formula  symmetry  functional  result
In5BiSb4  No. 82  r2SCAN+rVV10  formation energy -0.17 eV/atom
ThBiPo  No. 139  r2SCAN+rVV10  volume 32.5 Å³/atom
TlYO2Br2  No. 11  HSE06  calculated band gap 2.52 eV
V3Cr  No. 225  PBE  net magnetic moment 0.00 μB/atom